1. InAl2PAs2 (Imm2): GFN1-xTB (tight binding) unit cell volume 274.1 Å³, number of atoms in the cell 12
2. BaAgTeF (P4/nmm): SevenNet-l3i5 (machine-learned potential) cell volume 206.4 Å³, number of formula units Z 2, volume per atom 25.79 Å³
3. Au2Te2S (C2/m): PBEsol unit cell volume (Z = 4) 515.5 Å³, volume per atom 25.77 Å³
4. Co3AlO6 (R3): r2SCAN volume of the conventional unit cell (hexagonal axes, Z = 3) 263.7 Å³, volume per atom 8.790 Å³
5. Pt5Sn (P-1): HSE06 cell volume V (Z = 1) 95.16 Å³, volume per atom 15.86 Å³
6. EuRe4Si2 (Cmmm): PBE cell volume (14 atoms) 240.4 Å³
7. MoWPd2Pt2 (Pmm2): PBEsol unit-cell volume (12 atoms) 176.8 Å³
8. BaSrTi2O6 (P4mm): SevenNet-l3i5 (machine-learned potential) conventional cell volume (10 atoms) 129.0 Å³, volume per atom 12.90 Å³
9. Cr7Ir (I4/mmm): PBEsol (remark: doubtful) unit cell volume (Z = 2) 186.3 Å³
10. SrAcAlTiO6 (F-43m): r2SCAN unit cell volume (40 atoms) 466.4 Å³
11. FePt2Ni (P4/mmm): PBE unit cell volume 54.77 Å³, number of atoms in the cell 4
12. ZrWSi4 (P2): PBEsol unit cell volume (18 atoms) 263.6 Å³
13. ZnAl2P2S (P3m1): r2SCAN unit cell volume (6 atoms) 121.4 Å³, volume per atom 20.24 Å³
14. CsIBr2 (R-3m): HSE06 unit cell volume (hexagonal axes) 511.1 Å³, number of atoms in the cell 12, volume per atom 42.59 Å³
15. 3R-MoS2 (R3m): HSE06+D3(BJ) unit-cell volume (hexagonal axes, 9 atoms) 148.5 Å³, volume per atom 16.50 Å³
16. Pt5InTe (P4/mmm): r2SCAN volume of the conventional unit cell 124.1 Å³, number of formula units Z 1